Compound  Symmetry  Functional  Result
CaHg3  P6_3/mmc  r2SCAN  work of adhesion at the interface with Al(111) calculated with the r2SCAN functional 1.05 J/m^2
Ti2Si  I4/mcm  r2SCAN  work of adhesion at the interface with Al(111) calculated with the r2SCAN functional 3.38 J/m^2; adhesion-to-cohesion ratio for contact with aluminum (111) at the r²SCAN level 1.793